r²SCAN+rVV10 predicts that Tl2POF5 (I4mm) has a first-neighbor distance r(P–O) of 1.54 angstrom, a first-neighbor distance r(P–F) of 1.67 angstrom and a first-neighbor distance r(Tl–O) of 2.87 angstrom. r2SCAN meta-GGA gives Ni2 Se6 Ta9 (P$\bar{6}$2m) a per-atom electron population of the occupied Ni(3d) states of 8.6, an occupied Ni 3d band centre relative to E$_{F}$ of -2.92 eV, a per-atom electron population of the occupied Ta(5d) states of 4.1, an occupied Ta 5d band centre relative to E$_{F}$ of -2.73 eV, a per-atom electron population of the occupied Se(4p) states of 4.4 and an occupied Se 4p band centre relative to E$_{F}$ of -4.63 eV. r2SCAN meta-GGA gives GaW4S8 (F-43m) a magnetization of 0.050 T and a Fermi-level spin polarization of -97 %. DFT (PBEsol) predicts that P2 Sc1 Si2 Zr1 (P4mm) (fixed ScZrSi$_{2}$As$_{2}$ cell) has a min. optical phonon freq. at Γ (imag. as negative) of 84.10 1/cm. r2SCAN meta-GGA gives Cu4 La1 P3 (P4/nmm) a λ$_{e}$-ph of 0.24, a Σλ_ν/λ for the three lowest phonon branches (ν = 1–3) of 11 %, a superconducting T$_{c}$ of 0.00 K, a T$_{c}$ (anisotropic) of 0.00 K, an electronic heat capacity coefficient renormalised by electron-phonon coupling of 3.6 mJ/(K² mol of formula units) and a Fermi-level density of states g(E$_{F}$) summed over spin of 0.15 per eV per atom. r²SCAN+rVV10 predicts that C$_{4}$H$_{5}$NO$_{2}$S$_{2}$ (P2$_{1}$2$_{1}$2$_{1}$) has a mean Bader charge on carbon atoms of 0.53 e, a mean Bader charge on hydrogen atoms of 0.28 e, a mean Bader charge on oxygen atoms of -1.22 e, a mean Bader charge on nitrogen atoms of -1.26 e and a mean Bader charge on sulfur atoms of 0.10 e. r2SCAN meta-GGA predicts that La2Rh2Sb (P4/mbm) has a CIE 1976 lightness of 76, an a* coordinate in CIELAB color space of 1, a CIE b* of 2 and a C* of 2. PET-OMat-S (machine-learned potential) predicts that Cd1 Te2 Tl2 (P2$_{1}$/m) (remark: without LO-TO splitting) has a highest phonon wavenumber at q = 0 (without LO–TO splitting) of 145 1/cm.